When recoil-free γ-ray resonance absorption by ruthenium-99 in TiRu4Si3 (Pmmm, #47) is calculated with r2SCAN meta-GGA, the average isomer shift relative to Ru metal is -0.38 mm/s. When SrGd2Al2O7 (I4/mmm) is calculated with HSE06 hybrid DFT, the calculated largest spacing between adjacent energy levels near the Fermi level is 5.153 eV, the calculated energy gap between occupied and unoccupied states is 5.153 eV and the maximum site-projected spin moment is 6.926 Bohr magnetons. We ran MACE-MPA-0+D3(BJ) (machine-learned potential) on CaMn2O8 (P-3m1) and found that its minimum optical phonon frequency ω_min at the Γ point (imaginary modes negative) is 39.00 cm⁻¹. We ran r2SCAN+rVV10 on Cs2ZnI4 (Pnma, #62) and found that its bulk modulus B is 12 GPa. We ran DFT-LDA on CsBiSTe (R3m, #160) and found that its minimum optical phonon frequency ω_min at the Γ point (imaginary modes negative) is 48.76 cm⁻¹. When the skutterudite BaPt4Ge12 (100) surface (a half layer of Pt termination above 4 Ge) is calculated with r2SCAN meta-GGA, the scalar surface stress ½ Tr f (positive if tensile) is -0.5 N/m. We ran r2SCAN meta-GGA on PdPt9Sb2 (P4/mmm, #123) and found that its abs(CQ) for Sb is 19.5 MHz and its position of the highest-frequency peak in the antimony NQR spectrum is 5.86 MHz. When a rhombohedral Bi2Se3 (0001)/B1 KI (100) stack is calculated with r2SCAN+rVV10, the work of separation is 0.21 J m⁻², the closest atomic contact across the interface is 3.65 Å and the interface dipole is 0.15 eV. When LiWF6 (P-1, #2) is calculated with r2SCAN+U, the pressure derivative of the band gap is -36.7 meV/GPa, the calculated ∂Eg/∂(ln V) is 0.51 eV, the calculated slope of the minimum direct gap vs. ln(V/V0) is -0.03 eV, the d ln M/d ln V is 0.01 and the bulk modulus is 13.8 GPa. We ran r2SCAN meta-GGA on La3O4At (P4/mmm) and found that its minimum optical phonon frequency ω_min at the Γ point (imaginary modes negative) is 35.52 cm⁻¹, its mean high-frequency relative permittivity is 4.597, its polarization-averaged long-wavelength refractive index is 2.144 and its birefringence n∥ − n⊥ relative to the optic axis is -0.167. We ran HSE06 hybrid DFT on In4Se3S (Pmn21, #31) and found that its calculated electronic band gap is 1.38 eV. When Zr3TlC (Cmcm, #63) is calculated with r2SCAN meta-GGA, the ΔEf is -0.60 eV atom⁻¹. When AgZnGa6 (C2/m) is calculated with r2SCAN meta-GGA, the avg. Bader charge (Ag) is -0.38 e, the avg. Bader charge (Zn) is -0.14 e and the avg. Bader charge (Ga) is 0.09 e. We ran DFT (PBEsol) on Ti3Tc2Sn (P-3m1, #164) and found that its mass density is 8.11 g/cc, its signed distance to the hull of all other phases (positive above) is -3 meV atom⁻¹ and its electronic DOS g(EF) is 0.27 per eV per atom. We ran r2SCAN meta-GGA on SnSiF6 (Fm-3m) and found that its electron effective mass mn* (density of states) is 2.0 m_e, its effective conduction band density of states (300 K) is 7e+19 cm⁻³, its gap to the next-higher conduction band is 1.29 eV, its effective mass of a hole (m*h) is 2.9 m_e, its valence-band density-of-states effective mass is 11 m_e and its valence band effective density of states Nv at 300 K is 9.1e+20 cm⁻³. We ran r2SCAN meta-GGA on Pd3Pt3Cu2 (Pmmm) and found that its ΔEf is -0.10 eV atom⁻¹.